Calculated properties

Crystal	Symmetry	Functional	Mean energy of the filled cesium p states [eV]
elpasolite Cs2LiYCl6	Fm-3m	r2SCAN+rVV10	-5.73